{"compound": "cesium zinc antimonide (CsZn4Sb3)", "space_group": "P4/mmm", "method": "r2SCAN+rVV10", "shear modulus μ [GPa]": 14.5, "E [GPa]": 37.8}
{"compound": "nickel aluminum oxide (NiAlO2)", "space_group": "R-3m", "method": "r2SCAN+U", "shear modulus μ [GPa]": 93, "E [GPa]": 239}
{"compound": "TlBiTe2", "space_group": "P63/mmc", "method": "r2SCAN+rVV10", "shear modulus μ [GPa]": 17, "E [GPa]": 45}
{"compound": "manganese zinc antimonide (MnZnSb)", "space_group": "P2_1/m", "method": "r2SCAN+rVV10", "shear modulus μ [GPa]": 39, "E [GPa]": 96}
{"compound": "2H-LiNbSe2", "method": "r2SCAN meta-GGA", "shear modulus μ [GPa]": 47.7, "E [GPa]": 116}
{"compound": "potassium niobium oxide (KNb3O8)", "space_group": "P2_1/m", "method": "r2SCAN+rVV10", "shear modulus μ [GPa]": 22.3, "E [GPa]": 60.4}
{"compound": "tungsten chromium boride (W2CrB5)", "space_group": "Amm2", "method": "r2SCAN meta-GGA", "shear modulus μ [GPa]": 227.3, "E [GPa]": 544}
{"compound": "calcium scandium iridium boride (CaScIr4B4)", "space_group": "F222", "method": "r2SCAN meta-GGA", "shear modulus μ [GPa]": 43, "E [GPa]": 120}